First-principles data

| Crystal | Space group | Theory | Result |
|---|---|---|---|
| Pb2SrBaS4 | P2/m | PET-MAD-S 1.6 (machine-learned potential) | lowest optical phonon at the zone centre (negative if imaginary) 26.54 cm⁻¹ |
| Tl2MoCl6 | I4/mmm | r2SCAN+U+rVV10 shifted to the HSE06 gap | computed onset above band gap 1.04 eV; onset of direct absorption at 10 per μm 2.38 eV; direct absorption at 589 nm 0.48 per μm; efficiency of an ideal solar cell 0.5 μm thick by direct absorption 10.1 % |
| AlSe | P63mc | r2SCAN+rVV10 | electron mass (in the ab plane) 0.48 m_e; electron mass (along c) 0.66 m_e |
| C3H6N14O2 | P-1 | r2SCAN+rVV10 | electron mass (at 10° from a) 4.8 m_e; electron mass (at 13° from [011]) 20 m_e; electron mass (at 18° from [01−1]) 28 m_e |